a (1 1 0)-oriented Ca3Zr2O7 surface in Cmcm, No. 63 (Ca termination above ZrO4) was studied in r2SCAN, where its Δz of surface Ca (positive away from the slab center) equals -0.29 Å.